DFT results

tetragonal NaPuWO$_4$(SO$_4$) in I-4 was studied in r2SCAN, where its magnetic moment per atom equals 0.4 μB per atom.

Within HSE06, Co3In2Ge2 in Immm is found to have a calculated electronic band gap of 0.0 eV.

Within an optimally tuned hybrid with spin-orbit coupling, orthorhombic antimony selenoiodide in Pnma (after r2SCAN+rVV10 structural relaxation) is found to have a calculated direct band gap of 2.10 eV.

CrB-type vanadium monoboride (biaxially strained by +2.4% in the (100) plane) was studied in r2SCAN, where its maximum first-shell bond length around boron equals 1.819 angstrom and its perpendicular strain ε$_⊥$ along the (100) normal equals -1.186 %.

The (100) surface of orthorhombic KF·2H$_2$O in Pmc2$_1$ (terminated by 0.5 F (out of FH$_2$O), with H beneath and, on the other side, terminated by F$_{0.5}$H$_2$O (out of FH$_2$O), with H beneath) was studied in r2SCAN+rVV10, where its average surface energy equals 0.34 J m-2, its energy of occupied surface states above the valence band maximum equals 0.15 eV and its mean direction-averaged surface stress (tensile positive) equals 0.6 N/m.

Y2HfTiN2O4 in C2 was studied in WC, where its hole effective mass (harmonic mean over directions) equals 1.112 m_0.

β-YbAlB$_4$ was studied in r2SCAN, where its elastic tensor component C$_{11}$ equals 509 GPa, its elastic tensor component C$_{12}$ equals 46.4 GPa, its elastic tensor component C$_{13}$ equals 33.1 GPa, its elastic tensor component C$_{22}$ equals 484 GPa, its elastic tensor component C$_{23}$ equals 39.7 GPa and its elastic tensor component C$_{33}$ equals 364 GPa.

orthorhombic cobalt dititanate in Cmcm was studied in r2SCAN+U, where its mean combined spin moment of each Co atom and the polarization it induces equals 3 μB.